Simulation summary

- monoclinic Mg₃AgBi [P2₁/m]: r2SCAN meta-GGA unscreened Drude plasma frequency ħω_p 4.78 eV, lowest bare plasma energy over all polarisations 3.86 eV, lowest plasmon frequency 11.07 eV, plasmonic FOM (−Re ε/Im ε) at 633 nm 0.23, solar energy absorption of an opaque layer 36 %, visible light transmittance of a 10 nm film 20 %
- tetragonal CaRhIn₆ [P4/mmm]: r2SCAN meta-GGA volume 25.0 A^3/atom
- orthorhombic Na₂UO₄ [Pbam], (110) surface plane, outermost layer Na, subsurface O, from the bulk band edges: r2SCAN meta-GGA surface IP 5.00 eV
- tetragonal Zr₂FeRu₅B₂ [P4/mbm]: r²SCAN + spin-orbit coupling Fe orbital moment for magnetization along the c axis 0.052 Bohr magnetons
- tetragonal SrCaSnCl₆ [P4₂nm]: r²SCAN+rVV10 energy above the convex hull 64 meV atom⁻¹, crystal binding energy relative to isolated atoms 3.98 eV per atom, density 2.76 g/cc, formation enthalpy with spin-orbit coupling -2.254 eV per atom
- trigonal TlAgThCl₆ [P3̄1c]: r²SCAN shifted to the HSE06 gap + spin-orbit coupling refractive index for 589 nm light polarised normal to the c axis 1.83, n_c(589 nm) 1.82
- melt-quenched amorphous 41.5Ta₂O₅–21.1Al₂O₃–37.4GeO₂ (mol%): r²SCAN+rVV10 (remark: a learned potential made the glass) density 5.87 g/cc
- cubic Mg₃NBi [Pm3̄m], under an applied pressure of 20 GPa: GGA-PBEsol lowest optical-branch frequency at the BZ center (negative for an imaginary mode) 183.6 cm^-1, average κ_L at room temperature 13.73 W/(m K), Tr(κ_L)/3 at room temperature with zero isotopic mass variance 14.41 W/(m K)
- orthorhombic Hf₃CuN [Cmcm]: Boltzmann equation in r²SCAN off-diagonal share of the lattice thermal conductivity at room temperature from r2SCAN Boltzmann transport 1.21 %, average frequency-normalised phonon linewidth at room temperature (Boltzmann transport, r2SCAN) 0.58 %
- tetragonal TaVFe₂ [P4/mmm]: r2SCAN meta-GGA tantalum 5d occupation number per atom 4.1, occupied Ta 5d band centre relative to E_F -2.61 eV, vanadium 3d occupation number per atom 3.9, occupied V 3d band centre relative to E_F -2.31 eV, iron 3d occupation number per atom 6.8, occupied Fe 3d band centre relative to E_F -2.53 eV
- CaSc2In3 [P4/mmm]: r2SCAN meta-GGA resistivity × MFP, worst axis 37.4 ×10⁻¹⁶ Ω m²
- hexagonal HfTi₆In [P6̄m2]: GGA-PBEsol DOS within ~0.4 eV of E_F 1.216 states/eV per atom
- trigonal Bi₂SbSe₃ [P3̄m1]: r²SCAN+rVV10 total DOS at the Fermi energy calculated with SOC 0.10 per eV per atom
- cubic Fe₃Si [Pm3̄m]: r²SCAN + spin-orbit coupling orbital magnetic moment of iron with spins along the a axis 0.043 Bohr magnetons, orbital magnetic moment of silicon with spins along the a axis 0.002 Bohr magnetons
- melt-quenched amorphous 68.7HfO₂–22.7La₂O₃–8.6SiO₂ (mol%): r²SCAN+rVV10 (remark: a learned potential made the glass) density 7.662 g/cc, Young's modulus of elasticity 106.304 GPa, cation coordination number (mean) 6.349, average distance between bonded atoms 2.247 angstrom, formation energy per atom -3.703 eV per atom
- monoclinic YSbSe₃ [P2₁/m], for T = 300 K: r²SCAN+rVV10 median speed of the phonons responsible for heat conduction along the hardest heat-flow direction 1.1 km/s, median lifetime of the phonons responsible for heat conduction along the hardest heat-flow direction 74 ps